Q: What does r²SCAN give for dehydrated K-natrolite (Al₂K₂Si₃O₁₀)?
A: The magnetic moment per formula unit is 0.00 μB.

Q: What does r2SCAN+rVV10 give for rhombohedral Hf₃ScCsN₅ in R3m, No. 160?
A: The M_tot is 0.00 μB per formula unit.